We ran r²SCAN with HSE06 band edges on wurtzite-derived Mg2SbN3 and found that its p type limit above valence band is 0.92 eV and its n type limit below conduction band is -0.70 eV.